[r²SCAN] hexagonal Ti10Si3Sb3 in #189: permittivity at 633 nm (ε1) = 1.2, permittivity at 633 nm (ε2) = 22